HfFe₄P₁₂ (Im-3, no. 204) | r2SCAN | mean atomic volume: 13.5 A^3/atom